Simulation summary

Calculations on ScGa2AlO6 (R3) with MACE-MPA-0+D3(BJ) (machine-learned potential) yield a unit cell volume (hexagonal axes) of 298.7 Å³ and a number of formula units Z of 3. With DFT (PBEsol), we obtain for Ti4CN3 (C2/m) a cell volume of 151.2 Å³, a number of atoms in the cell of 16 and a volume per atom of 9.448 Å³. With SevenNet-l3i5 (machine-learned potential), we obtain for Rh3Co7 (Amm2) a unit cell volume (Z = 2) of 238.6 Å³ and a volume per atom of 11.93 Å³. With PET-OMat-S (machine-learned potential), we obtain for InN a cell volume of 64.34 Å³ and a number of formula units Z of 2.